{"compound": "Tl₂Co₃Cl₈", "space_group": "C2/m", "method": "r²SCAN+U+rVV10", "magnetization M [μB per atom]": 0.0}
{"compound": "MgAu₃Zn₄", "space_group": "Immm", "method": "DFT-r2SCAN", "avg. Im ε_inter for λ from 800 to 2500 nm": 37}
{"compound": "KBa₃TaO₆", "space_group": "R-3c", "method": "DFT-r2SCAN", "Vzz(K) [×10²¹ V/m²]": -7.42, "potassium electric field gradient (EFG) asymmetry parameter": 0.00, "absolute value of eQV_zz/h at the potassium nucleus [MHz]": 10.8, "highest NQR transition frequency for K [MHz]": 5.41, "Vzz(Ba) [×10²¹ V/m²]": -16.8, "barium electric field gradient (EFG) asymmetry parameter": 0.02}
{"compound": "spinel CdSc₂Se₄", "system": "In at the Cd position (InCd), in the growth limit that most favours this defect", "method": "r²SCAN+rVV10 with HSE06 band edges", "E_f(q = +1, EF = E_VBM) [eV]": -0.99, "E_f(q = 0, EF = E_VBM) [eV]": 0.35}
{"compound": "C₈H₁₂CdCl₂N₆O₆", "space_group": "P-1", "method": "r²SCAN+rVV10 shifted to the HSE06 gap", "RI (long-wavelength limit)": 1.73, "high-frequency dielectric constant": 2.98, "refractive index at 589 nm": 1.76, "long-wavelength refractive-index anisotropy": 0.299, "refractive-index anisotropy at 589 nm": 0.337, "Abbe number (νd)": 26}
{"compound": "Cs₂K₂HgBi₂", "space_group": "R-3m", "method": "r²SCAN+rVV10", "mh (∥ ab) [mₑ]": 1.5, "c-axis hole mass mh,c [mₑ]": 1.7}
{"compound": "SrAu4Zn6", "space_group": "P-6m2", "method": "DFT-r2SCAN", "mean Sr Bader volume [Å^3]": 18.7, "mean Au Bader volume [Å^3]": 24.0, "mean Zn Bader volume [Å^3]": 14.1}
{"compound": "NbMo4Pt2Rh", "space_group": "P-4m2", "method": "DFT-r2SCAN", "mean atomic volume [Å^3/atom]": 16}
{"compound": "C₁₄H₁₀F₂N₂O₂", "space_group": "P2₁/c", "method": "r²SCAN+rVV10", "E_above_hull [meV atom⁻¹]": 300, "atomisation energy per atom [eV atom⁻¹]": 5.21, "density ρ [g cm⁻³]": 1.62}
{"compound": "Hf₄AgAuN₂", "space_group": "Amm2", "method": "DFT-r2SCAN", "bandwidth of hyperbolic dispersion [eV]": 0.00, "avg. Im ε_inter for λ from 800 to 2500 nm": 30}
{"compound": "BaGaAlTe₄", "space_group": "P4/nbm", "system": "Mg at the Al position (MgAl), in the growth limit that most favours this defect", "method": "r²SCAN+rVV10 with HSE06 band edges", "E_f(q = 0, EF = E_VBM) [eV]": 1.20, "E_f(q = -1, EF = E_VBM) [eV]": 1.29}
{"compound": "Sc₂Ni", "space_group": "Fd-3m", "method": "DFT-r2SCAN", "Im ε_inter at ħω = 0.5 eV": 58, "Im ε_inter at ħω = 0.75 eV": 47, "Im ε_inter at ħω = 1 eV": 37, "Im ε_inter at ħω = 1.25 eV": 24, "Im ε_inter at ħω = 1.5 eV": 22, "Im ε_inter at ħω = 2 eV": 20}
{"compound": "Ruddlesden-Popper Ba₂SnO₄", "space_group": "I4/mmm", "method": "r²SCAN+rVV10", "magnetization M [μB per atom]": 0.0}
{"compound": "ThPdP2", "space_group": "I-4m2", "method": "DFT-HSE06", "computed E_gap with SO coupling [eV]": 0.00}
{"compound": "HfZr₂In", "space_group": "P4/mmm", "method": "DFT-r2SCAN", "reflectivity (450 nm) [%]": 48, "reflectivity (550 nm) [%]": 52, "reflectivity (633 nm) [%]": 55, "reflectivity (650 nm) [%]": 55}
{"compound": "Na₃CeI₄Br₂", "space_group": "C2", "method": "r²SCAN+U", "density of states effective mass for electrons [mₑ]": 32, "CB effective density of states at 300 K [cm^-3]": 4.5e+21, "CB1–CB2 separation within the CBM spin channel [eV]": 0.00, "energy distance to the bottom of the conduction band of opposite spin [eV]": 0.87, "hole DOS mass mdh [mₑ]": 22, "effective density of states at the valence band edge at 300 K [cm^-3]": 2.6e+21}
{"compound": "Ti₂GeO₆", "space_group": "Ibam", "method": "GW (G0W0@r²SCAN)", "computed band gap [eV]": 6.7}
{"compound": "Sc₃AuN", "space_group": "R-3c", "method": "DFT-r2SCAN", "volume-normalized absorption cross section of a small nanosphere in water (400–700 nm) [μm²/μm³]": 16, "volume-normalized absorption cross section of a small nanosphere in water (700–1350 nm) [μm²/μm³]": 7.7}
{"compound": "Fe₂(O₂)F₅", "space_group": "Imma", "method": "r²SCAN+U", "c-axis hole mass mh,c [mₑ]": 0.17}
{"compound": "Pb₃(PO₄)₂", "space_group": "C2/c", "method": "DFT-r2SCAN", "F_vib including zero-point energy at 50 K [meV atom⁻¹]": 73, "F_vib including zero-point energy at 100 K [meV atom⁻¹]": 69, "F_vib including zero-point energy at 200 K [meV atom⁻¹]": 53, "F_vib including zero-point energy at 298 K [meV atom⁻¹]": 30, "F_vib including zero-point energy at 600 K [meV atom⁻¹]": -74, "F_vib including zero-point energy at 1000 K [meV atom⁻¹]": -265}
{"compound": "Ta₂O₅", "space_group": "Cm", "method": "DFT-r2SCAN", "cv at 298 K [J/g·K]": 0.289}
{"compound": "Li4Fe3GaO8", "space_group": "P-4m2", "method": "r²SCAN+U", "mean atomic volume [Å^3/atom]": 9}
{"compound": "Li₄Ba₃Sn₈", "space_group": "C2/m", "method": "r²SCAN + SOC", "remark": "The undoped crystal's own electrons and holes change the coefficient by 10 μV/K or more up to 10²⁰ per cm³ at 300 K, up to 10²¹ at 600 K and up to 10²¹ at 900 K, and the second set's often at heavier doping and lower temperature too. Those values, of which some even have their sign reversed, hang on the overlap, and on giving electrons and holes the same relaxation time. r2SCAN can close a real gap. HSE06 gives these bands no gap", "Seebeck coefficient along the maximum-conductivity direction at zero doping and T = 300 K [μV/K]": -54, "Seebeck coefficient along the maximum-conductivity direction at zero doping and T = 600 K [μV/K]": -70, "Seebeck coefficient along the maximum-conductivity direction at zero doping and T = 900 K [μV/K]": -70, "thermoelectric power of the undoped crystal along its second-best conducting axis at 300 K [μV/K]": -14, "thermoelectric power of the undoped crystal along its second-best conducting axis at 600 K [μV/K]": -15, "thermoelectric power of the undoped crystal along its second-best conducting axis at 900 K [μV/K]": -6}
{"compound": "weberite-type Sm₃TaO₇", "space_group": "C222₁", "method": "DFT-r2SCAN", "density of states effective mass for electrons [mₑ]": 1.7, "CB effective density of states at 300 K [cm^-3]": 5.7e+19, "E_CB2 − E_CB1 [eV]": 0.06, "effective mass of holes [mₑ]": 2.0, "hole DOS mass mdh [mₑ]": 2.4, "effective density of states at the valence band edge at 300 K [cm^-3]": 9.4e+19}
{"compound": "Ba₂Mg(BO₃)₂", "space_group": "R-3m", "system": "temperature: 600 K", "method": "DFT-r2SCAN", "a-axis lattice thermal conductivity [W/(m K)]": 2.0, "b-axis lattice thermal conductivity [W/(m K)]": 2.0, "κ_lat (c axis) [W/(m K)]": 1.1}
{"compound": "TaNb₃(PO₄)₆", "space_group": "R3", "method": "DFT-r2SCAN", "density of states effective mass for electrons [mₑ]": 10, "CB effective density of states at 300 K [cm^-3]": 8.5e+20, "CB1–CB2 separation within the CBM spin channel [eV]": 0.00, "energy distance to the bottom of the conduction band of opposite spin [eV]": 0.31, "effective mass of holes [mₑ]": 18, "hole DOS mass mdh [mₑ]": 7.2}
{"compound": "Y₃Ni₇Pd₂", "space_group": "R-3m", "method": "r²SCAN + SOC", "spin part of the magnetisation [T]": 0.10}
{"compound": "Sr₂VO₄", "space_group": "Pna2₁", "method": "r²SCAN+U", "mean Sr Bader volume [Å^3]": 16.7, "mean V Bader volume [Å^3]": 8.1, "mean O Bader volume [Å^3]": 15.4}
{"compound": "Tb₂Te₃", "space_group": "Fddd", "method": "r²SCAN+rVV10", "heat of formation [eV atom⁻¹]": -1.7}
{"compound": "CaLa2Rh4As3", "space_group": "P-4m2", "method": "DFT-r2SCAN", "mean atomic volume [Å^3/atom]": 20}
{"compound": "Rb₂Cu₃ZnF₁₂", "space_group": "R-3m", "method": "DFT-HSE06", "computed spin-resolved band gap (one channel) [eV]": 1.95}
{"compound": "Mg₃Ag₂In₃", "space_group": "R32", "method": "DFT-r2SCAN", "Vzz(In) [×10²¹ V/m²]": -13.1, "indium electric field gradient (EFG) asymmetry parameter": 0.05, "absolute value of eQV_zz/h at the indium nucleus [MHz]": 245, "highest NQR transition frequency for In [MHz]": 40.8}